Within r2SCAN + spin-orbit coupling, Cs4Sr3F10 [I4/mmm] is found to have a valence-band spin splitting Δv of 0.00 meV, a spin-splitting coefficient αVB of 0.00 eV Å, a conduction-band spin splitting Δc of 0.00 meV and a spin-splitting strength α in the conduction band of 0.00 eV Å. Within r2SCAN + spin-orbit coupling, Cd(NH3)2Cl2 [C2/m] is found to have a valence-band spin splitting Δv of 0.00 meV, a spin-splitting coefficient αVB of 0.00 eV Å, a conduction-band spin splitting Δc of 0.00 meV and a spin-splitting strength α in the conduction band of 0.00 eV Å.